{"formula": "SnPbBa", "sg": "P3m1, #156", "xc": "r2SCAN shifted to the HSE06 gap", "calculated energy difference ΔE (absorption onset minus band gap) [eV]": 0.04, "energy at which direct absorption first reaches 10 per micrometre [eV]": 0.27, "α_direct at λ = 589 nm [per μm]": 55, "theoretical maximum power conversion efficiency of a 0.5 μm thick solar cell from direct absorption [%]": 1.3}
{"formula": "baddeleyite-type HfO2", "case": "defect pair of a W atom occupying a Hf lattice site and a Si atom occupying a Hf lattice site (W_Hf–Si_Hf)", "xc": "hybrid DFT (HSE06)", "binding energy Eb for Fermi level at the host's own trapped hole's level (positive means attraction) [eV]": 0.33, "binding energy Eb for EF at midgap (positive means attraction) [eV]": 0.75, "binding energy Eb for neutral pair from neutral constituents (positive means attraction) [eV]": 0.05}
{"formula": "Ga2ZnRu4Fe", "sg": "P4/mmm, #123", "xc": "r2SCAN + spin-orbit coupling", "Fe orbital moment for magnetization along the c axis [μ_B]": 0.054, "Ru orbital moment for magnetization along the c axis [μ_B]": -0.008}
{"formula": "Y2Al2Se", "sg": "R-3m", "xc": "TM", "E_form [eV atom⁻¹]": -1.0}
{"formula": "HgCuNa2F6", "sg": "P2_1/c, #14", "xc": "DFT (r2SCAN)", "V/N [Å³ per atom]": 13}
{"formula": "Zn3Ta", "sg": "Pm-3m, #221", "xc": "derived from the RPA on formation and cohesion (on r2SCAN's orbitals)", "energy of formation of the compound per atom of zinc at the RPA level [eV]": -0.11}
{"formula": "Pd2MgCa2", "sg": "C2/c, #15", "xc": "DFT (r2SCAN)", "spectral width of the hyperbolic regime [eV]": 0.00, "mean imaginary part of the interband dielectric function from 800 to 2500 nm": 34}
{"formula": "Cd3Ag2P10", "sg": "R3m, #160", "case": "O atom occupying a P lattice site (O_P), Wyckoff position 9b at (0.18, 0.82, 0.24), most favourable chemical potential limit for the defect", "xc": "r2SCAN with HSE06 band edges", "remark": "further charges may be stable", "formation energy at the VBM for charge state +1 [eV]": 1.33, "formation energy at the VBM for charge state 0 [eV]": 2.15, "formation energy at the VBM for charge state -1 [eV]": 2.96}